DFT results

SrLaNiO4 (space group I4mm, No. 107); r2SCAN; net spin moment: 0.0 μB/atom